First-principles data

## trigonal ZnMnIrO6 in P-31c, temperature: 600 K
r2SCAN+U results
frequency at 50% cumulative lattice thermal conductivity: 66 cm⁻¹
frequency at 90% cumulative lattice thermal conductivity: 183 cm⁻¹

## tetragonal Zn3CoFe8O16 in P-4m2, temperature: 300 K
r2SCAN+U results
frequency at 50% cumulative lattice thermal conductivity: 64 cm⁻¹
frequency at 90% cumulative lattice thermal conductivity: 122 cm⁻¹

## monoclinic gadolinium niobate (GdNbO4) in C2/c, temperature: 300 K
r2SCAN results
frequency at 50% cumulative lattice thermal conductivity: 67 cm⁻¹
frequency at 90% cumulative lattice thermal conductivity: 295 cm⁻¹

## cubic potassium thioantimonite (K3SbS3) in P213, temperature: 300 K
r2SCAN+rVV10 results
frequency at 50% cumulative lattice thermal conductivity: 26 cm⁻¹
frequency at 90% cumulative lattice thermal conductivity: 71 cm⁻¹

## SrSc2O4 in Pnma, at 300 K
r2SCAN results
frequency at 50% cumulative lattice thermal conductivity: 85 cm⁻¹
frequency at 90% cumulative lattice thermal conductivity: 233 cm⁻¹

## D022 TaPd3, temperature: 300 K
r2SCAN results
frequency at 50% cumulative lattice thermal conductivity: 94 cm⁻¹
frequency at 90% cumulative lattice thermal conductivity: 161 cm⁻¹

## tetragonal vanadium(II) fluoride (VF2) in P42/mnm, temperature: 300 K
r2SCAN+U results
frequency at 50% cumulative lattice thermal conductivity: 99 cm⁻¹
frequency at 90% cumulative lattice thermal conductivity: 211 cm⁻¹

## orthorhombic calcium ruthenium trioxide (CaRuO3) in Pnma, temperature: 600 K
r2SCAN results
frequency at 50% cumulative lattice thermal conductivity: 86 cm⁻¹
frequency at 90% cumulative lattice thermal conductivity: 227 cm⁻¹

## monoclinic Ca2TiSn2O8 in C2/m, temperature: 600 K
r2SCAN results
frequency at 50% cumulative lattice thermal conductivity: 62 cm⁻¹
frequency at 90% cumulative lattice thermal conductivity: 191 cm⁻¹

## Gd2SiO4Te in Pbcm, at 300 K
r2SCAN results
frequency at 50% cumulative lattice thermal conductivity: 59 cm⁻¹
frequency at 90% cumulative lattice thermal conductivity: 169 cm⁻¹

## hexagonal titanium monosulfide (TiS) in P-6m2, temperature: 300 K
r2SCAN results
frequency at 50% cumulative lattice thermal conductivity: 182 cm⁻¹
frequency at 90% cumulative lattice thermal conductivity: 269 cm⁻¹

## orthorhombic Ho2SiO4S in Pbcm, temperature: 600 K
r2SCAN results
frequency at 50% cumulative lattice thermal conductivity: 60 cm⁻¹
frequency at 90% cumulative lattice thermal conductivity: 308 cm⁻¹